Calculated properties

Within r2SCAN+U+rVV10, CsMnRhCl6 in P312 is found to have an average on-site plus induced spin moment μ_s per Mn of 5 μ_B. Within DFT-r2SCAN, HfZrCo in Fmmm is found to have an average on-site plus induced spin moment μ_s per Co of 0.57 μ_B. Ba3Rh2IrO9 in R-3m was studied in DFT-r2SCAN, where its average on-site plus induced spin moment μ_s per Rh equals 0.32 μ_B and its average on-site plus induced spin moment μ_s per Ir equals 0.32 μ_B. VTiI6 in #162 was studied in r2SCAN+U+rVV10, where its average on-site plus induced spin moment μ_s per V equals 3 μ_B. Mn3CaCs4Cl12 in #229 was studied in r2SCAN+U+rVV10, where its average on-site plus induced spin moment μ_s per Mn equals 5 μ_B. VSnRbCl6 in #149 was studied in r2SCAN+U+rVV10, where its average on-site plus induced spin moment μ_s per V equals 2 μ_B. Within r2SCAN+U, BaMn3C4O12 in #155 is found to have an average on-site plus induced spin moment μ_s per Mn of 5 μ_B. OsSe2Cl12 in Fdd2 was studied in r2SCAN+rVV10, where its average on-site plus induced spin moment μ_s per Os equals 2 μ_B. Within r2SCAN+U+rVV10, InMnF3 in #2 is found to have an average on-site plus induced spin moment μ_s per Mn of 5 μ_B. Within r2SCAN+U, MnNaBO3 in #15 is found to have an average on-site plus induced spin moment μ_s per Mn of 5 μ_B. Within r2SCAN+U+rVV10, RhMnRbCl6 in #149 is found to have an average on-site plus induced spin moment μ_s per Mn of 5 μ_B. MnCu2NaCl6 in #15 was studied in DFT-r2SCAN, where its average on-site plus induced spin moment μ_s per Mn equals 3.99 μ_B. Within DFT-r2SCAN, Sr3FeTiO7 in I4mm is found to have an average on-site plus induced spin moment μ_s per Fe of 3.83 μ_B. V6PtAu in Pm-3 was studied in DFT-r2SCAN (remark: The state that began with all its spins parallel has moments of quite other sizes, and lies 32 meV per spin above this order in r2SCAN, which is far less than in the model. So its spins don't follow the model, and none of these values can be relied on), where its average on-site plus induced spin moment μ_s per V equals 1.1 μ_B. Within r2SCAN+U, Li2FeSnO4 in C2/c is found to have an average on-site plus induced spin moment μ_s per Fe of 4 μ_B.